DFT results

Boltzmann equation in PET-MAD, on a structure that the potential relaxed and DFT didn't run on CuGaGeS4 [I-4], temperature: 300 finished: κC/(κP + κC) at 300 K (phonon BTE, ML potential) = 1 %, four-phonon scattering fraction for heat-carrying phonons at 300 K (BTE, MLIP) = 17 %, κ-weighted median phonon MFP (MLIP, BTE, 300 K) = 135.6 nm
Boltzmann equation in PET-MAD, on a structure that the potential relaxed and DFT didn't run on thorium oxide sulfide (ThOS) [P4/nmm, tetragonal], temperature: 300 finished: κC/(κP + κC) at 300 K (phonon BTE, ML potential) = 1 %, four-phonon scattering fraction for heat-carrying phonons at 300 K (BTE, MLIP) = 3 %, κ-weighted median phonon MFP (MLIP, BTE, 300 K) = 25.2 nm
Boltzmann equation in PET-MAD, on a structure that the potential relaxed and DFT didn't run on hexagonal barium dichloride, temperature: 300 finished: κC/(κP + κC) at 300 K (phonon BTE, ML potential) = 25 %, four-phonon scattering fraction for heat-carrying phonons at 300 K (BTE, MLIP) = 16 %, κ-weighted median phonon MFP (MLIP, BTE, 300 K) = 7.5 nm
Boltzmann equation in PET-MAD, on a structure that the potential relaxed and DFT didn't run on TiSnO4 [Cmm2, orthorhombic], temperature: 300 finished: κC/(κP + κC) at 300 K (phonon BTE, ML potential) = 4 %, four-phonon scattering fraction for heat-carrying phonons at 300 K (BTE, MLIP) = 8 %, κ-weighted median phonon MFP (MLIP, BTE, 300 K) = 34.1 nm
Boltzmann equation in PET-MAD, on a structure that the potential relaxed and DFT didn't run on BaHfN2 [P4/nmm], temperature: 300 finished: κC/(κP + κC) at 300 K (phonon BTE, ML potential) = 2 %, four-phonon scattering fraction for heat-carrying phonons at 300 K (BTE, MLIP) = 15 %, κ-weighted median phonon MFP (MLIP, BTE, 300 K) = 19.5 nm
Boltzmann equation in PET-MAD, on a structure that the potential relaxed and DFT didn't run on BaSb2O6 [P-31m], temperature: 300 finished: κC/(κP + κC) at 300 K (phonon BTE, ML potential) = 3 %, four-phonon scattering fraction for heat-carrying phonons at 300 K (BTE, MLIP) = 7 %, κ-weighted median phonon MFP (MLIP, BTE, 300 K) = 22.6 nm
Boltzmann equation in PET-OMAD, on a structure that the potential relaxed and DFT didn't run on PdAu2O4 [Cmmm, orthorhombic], temperature: 300 finished: κC/(κP + κC) at 300 K (phonon BTE, ML potential) = 0.0 %, four-phonon scattering fraction for heat-carrying phonons at 300 K (BTE, MLIP) = 7 %, κ-weighted median phonon MFP (MLIP, BTE, 300 K) = 97.8 nm
Boltzmann equation in PET-OMat, on a structure that the potential relaxed and DFT didn't run on NaCo2AuO4 [P-6m2], temperature: 300 finished: κC/(κP + κC) at 300 K (phonon BTE, ML potential) = 0.0 %, four-phonon scattering fraction for heat-carrying phonons at 300 K (BTE, MLIP) = 8 %, κ-weighted median phonon MFP (MLIP, BTE, 300 K) = 31.6 nm
Boltzmann equation in PET-MAD, on a structure that the potential relaxed and DFT didn't run on HfRuTe [F-43m, cubic], temperature: 300 finished: κC/(κP + κC) at 300 K (phonon BTE, ML potential) = 1 %, four-phonon scattering fraction for heat-carrying phonons at 300 K (BTE, MLIP) = 3 %, κ-weighted median phonon MFP (MLIP, BTE, 300 K) = 32.7 nm
Boltzmann equation in PET-OMAD, on a structure that the potential relaxed and DFT didn't run on scandium orthoniobate (ScNbO4) [C2/m, monoclinic], temperature: 300 finished: κC/(κP + κC) at 300 K (phonon BTE, ML potential) = 6 %, four-phonon scattering fraction for heat-carrying phonons at 300 K (BTE, MLIP) = 6 %, κ-weighted median phonon MFP (MLIP, BTE, 300 K) = 30.3 nm
Boltzmann equation in PET-MAD, on a structure that the potential relaxed and DFT didn't run on NaTlSi2O5 [P21/c, monoclinic], temperature: 300 finished: κC/(κP + κC) at 300 K (phonon BTE, ML potential) = 40 %, four-phonon scattering fraction for heat-carrying phonons at 300 K (BTE, MLIP) = 15 %, κ-weighted median phonon MFP (MLIP, BTE, 300 K) = 1.5 nm
Boltzmann equation in PET-MAD, on a structure that the potential relaxed and DFT didn't run on Rb4Al3Ge3O12Br [P-43n, cubic], temperature: 300 finished: κC/(κP + κC) at 300 K (phonon BTE, ML potential) = 37 %, four-phonon scattering fraction for heat-carrying phonons at 300 K (BTE, MLIP) = 11 %, κ-weighted median phonon MFP (MLIP, BTE, 300 K) = 6.1 nm
Boltzmann equation in PET-MAD, on a structure that the potential relaxed and DFT didn't run on RbYAs4O12 [P-31m, trigonal], temperature: 300 finished: κC/(κP + κC) at 300 K (phonon BTE, ML potential) = 5 %, four-phonon scattering fraction for heat-carrying phonons at 300 K (BTE, MLIP) = 3 %, κ-weighted median phonon MFP (MLIP, BTE, 300 K) = 18.2 nm
Boltzmann equation in PET-MAD, on a structure that the potential relaxed and DFT didn't run on platinum(IV) selenide (PtSe2) [Fd-3m, cubic], temperature: 300 finished: κC/(κP + κC) at 300 K (phonon BTE, ML potential) = 1 %, four-phonon scattering fraction for heat-carrying phonons at 300 K (BTE, MLIP) = 12 %, κ-weighted median phonon MFP (MLIP, BTE, 300 K) = 188.4 nm
Boltzmann equation in PET-MAD, on a structure that the potential relaxed and DFT didn't run on LiReN2 [P63/mmc, hexagonal], temperature: 300 finished: κC/(κP + κC) at 300 K (phonon BTE, ML potential) = 0.0 %, four-phonon scattering fraction for heat-carrying phonons at 300 K (BTE, MLIP) = 8 %, κ-weighted median phonon MFP (MLIP, BTE, 300 K) = 44.6 nm
Boltzmann equation in PET-MAD, on a structure that the potential relaxed and DFT didn't run on 1T-hafnium(IV) selenide, temperature: 300 finished: κC/(κP + κC) at 300 K (phonon BTE, ML potential) = 1 %, four-phonon scattering fraction for heat-carrying phonons at 300 K (BTE, MLIP) = 12 %, κ-weighted median phonon MFP (MLIP, BTE, 300 K) = 59.2 nm
Boltzmann equation in PET-MAD, on a structure that the potential relaxed and DFT didn't run on calcium bromide iodide (CaIBr) [Pnma, orthorhombic], temperature: 300 finished: κC/(κP + κC) at 300 K (phonon BTE, ML potential) = 9 %, four-phonon scattering fraction for heat-carrying phonons at 300 K (BTE, MLIP) = 20 %, κ-weighted median phonon MFP (MLIP, BTE, 300 K) = 11.8 nm
Boltzmann equation in PET-MAD, on a structure that the potential relaxed and DFT didn't run on NaBi2InO6 [P21, monoclinic], temperature: 300 finished: κC/(κP + κC) at 300 K (phonon BTE, ML potential) = 44 %, four-phonon scattering fraction for heat-carrying phonons at 300 K (BTE, MLIP) = 16 %, κ-weighted median phonon MFP (MLIP, BTE, 300 K) = 8.6 nm
Boltzmann equation in PET-MAD, on a structure that the potential relaxed and DFT didn't run on BaPdS2 [Cmcm, orthorhombic], temperature: 300 finished: κC/(κP + κC) at 300 K (phonon BTE, ML potential) = 4 %, four-phonon scattering fraction for heat-carrying phonons at 300 K (BTE, MLIP) = 15 %, κ-weighted median phonon MFP (MLIP, BTE, 300 K) = 9.5 nm